First-principles data

We ran DFT-r2SCAN on tetragonal copper cadmium germanium selenide and found that its total magnetic moment per formula unit is 0.00 μB. When Hf2CI2 in P-3m1 is calculated with DFT-r2SCAN, the total spin moment per formula unit is 0.00 μB. When Cs6OCl4 in R-3c is calculated with r²SCAN+rVV10, the magnetic moment is 0.00 μB per formula unit. We ran DFT-r2SCAN on FeAl2B2 in P4/mbm (remark: the magnetic order is undecided) and found that its magnetic moment is 0.00 μB/formula unit. We ran DFT-PBE on half-Heusler HfIrAs in F-43m and found that its total magnetic moment is 0.00 μB per formula unit. When CoNi8Sn2S2 in I-4m2 is calculated with DFT-r2SCAN (remark: the magnetic order is undecided), the net moment is 0.00 μB/formula unit. When MoFe3 in Cmcm is calculated with DFT-PBEsol (remark: another spin order may be lower), the total magnetic moment is 5.24 μB per formula unit. We ran r²SCAN+rVV10 on BiSb3Te3 in R3m and found that its net magnetisation per formula unit is 0.00 μB. When Zr2Ir2CoNiAl2 in P-4m2 is calculated with DFT-r2SCAN (remark: other calculations of this phase find no net moment), the net magnetic moment is 1.67 μB per formula unit. We ran DFT-r2SCAN on Zr2Ir3Si5 in Ibam and found that its net magnetic moment is 0.00 μB per formula unit. We ran DFT-r2SCAN on K3Pt2O4 in Cmcm (remark: the magnetic order is undecided) and found that its magnetic moment per formula unit is 1.00 μB. We ran DFT-r2SCAN on Y5Pd2Au in I4/mcm and found that its magnetic moment is 0.65 μB per formula unit. When ScMnFe3Co in R3m is calculated with DFT (LDA) (remark: another spin order may be lower), the total magnetic moment is 10.27 μB/formula unit. When HfCr2N in Cm is calculated with DFT-HSE06 (remark: doubtful; another spin order may be lower), the net moment is 2.40 μB/formula unit. When ZrSnO4 in Cmmm is calculated with r²SCAN+rVV10, the total magnetic moment is 0.00 μB per formula unit. We ran DFT-r2SCAN on Ti7Bi3 in C2/m and found that its total spin moment per formula unit is 0.00 μB.